DFT results

PET-OMat-S (machine-learned potential) gives AlPtW2Mo3Ti (No. 6) a formation energy per atom of -0.22 eV per atom.
PET-OMat-S (machine-learned potential) gives GaHg2NaSe3S (No. 8) a formation energy per atom of -0.52 eV per atom.
r²SCAN gives Nb12Zn3Al (Pmmm) a formation energy per atom of -0.07 eV per atom.
optB88-vdW predicts that ordered Ge1.5Sn1.5C (No. 160) (remark: doubtful: it includes the strain energy of another functional's geometry) has a formation energy per atom of 0.46 eV per atom.
r²SCAN+D3 predicts that nickel subsulfide (No. 155) has a formation energy per atom of -0.45 eV per atom. Measurements on it find a formation enthalpy of -51.6 kcal/mol (298 K).
r²SCAN gives ReMoB4 (No. 187) a formation energy per atom of -0.40 eV per atom.
r²SCAN+D3 gives rock-salt lanthanum nitride a formation energy per atom of -1.58 eV per atom. In experiments on it, the formation enthalpy is -299.4 kJ/mol (298 K).
r²SCAN predicts that CuTaTi2 (No. 123) has a formation energy per atom of -0.01 eV per atom.
PET-OMat-S (machine-learned potential) gives Pd6Fe2V (No. 69) a formation energy per atom of -0.19 eV per atom.
r²SCAN gives C15 Co2Nb a formation energy per atom of -0.07 eV per atom. In experiments on it, the formation enthalpy is -13.7 kcal/mol (298 K).
vdW-DF-cx predicts that AgIrSc2 (No. 123) (remark: doubtful: it includes the strain energy of another functional's geometry) has a formation energy per atom of -0.71 eV per atom.
r²SCAN+rVV10 predicts that BaMnC (P4/nmm) has a formation energy per atom of -0.05 eV per atom.
r²SCAN+SOC predicts that InRh2Ba (No. 166) (remark: doubtful: it includes the strain energy of another functional's geometry) has a formation energy per atom of -0.40 eV per atom.
r²SCAN gives RbLaO2 (R-3m) a formation energy per atom of -2.83 eV per atom.
r²SCAN gives ZnMo (No. 11) a formation energy per atom of 0.05 eV per atom.
r²SCAN predicts that Ni2BiPbO6 (No. 146) has a formation energy per atom of -1.08 eV per atom.